Simulation summary

Compound	Space group	Functional	Energy above hull (E_hull) [meV/atom]	D_calc [g/cm^3]
Ni2CoV3(PO4)6	P1	r²SCAN+U	37	3.53